Calculated properties

[DFT (r2SCAN)] hexagonal intermetallic YbGa2 (P6/mmm, No. 191): number of electrons in occupied 5d states per Yb atom = 1.9, occupied Yb 5d band center relative to the Fermi level = -3.47 eV, number of electrons in occupied 4f states per Yb atom = 13.7, occupied Yb 4f band center relative to the Fermi level = -0.35 eV, number of electrons in occupied 4s states per Ga atom = 0.9, occupied Ga 4s band center relative to the Fermi level = -7.09 eV
[DFT (r2SCAN)] monoclinic intermetallic Sc2ZnAl2 (C2/m, No. 12): number of electrons in occupied 3d states per Sc atom = 1.9, occupied Sc 3d band center relative to the Fermi level = -1.41 eV, number of electrons in occupied 3d states per Zn atom = 9.9, occupied Zn 3d band center relative to the Fermi level = -7.55 eV, number of electrons in occupied 3p states per Al atom = 2.8, occupied Al 3p band center relative to the Fermi level = -2.41 eV
[DFT (r2SCAN)] rhombohedral Sc8CP3S4 (R-3m, No. 166): number of electrons in occupied 3d states per Sc atom = 1.8, occupied Sc 3d band center relative to the Fermi level = -3.52 eV, number of electrons in occupied 2p states per C atom = 3.5, occupied C 2p band center relative to the Fermi level = -2.50 eV, number of electrons in occupied 3p states per P atom = 4.1, occupied P 3p band center relative to the Fermi level = -3.47 eV
[DFT (r2SCAN)] tetragonal manganese gallium nitride (Mn7GaN2) (P4/mmm, No. 123): number of electrons in occupied 3d states per Mn atom = 5.6, occupied Mn 3d band center relative to the Fermi level = -3.42 eV, number of electrons in occupied 4s states per Ga atom = 1.4, occupied Ga 4s band center relative to the Fermi level = -7.37 eV, number of electrons in occupied 4p states per Ga atom = 2.9, occupied Ga 4p band center relative to the Fermi level = -3.38 eV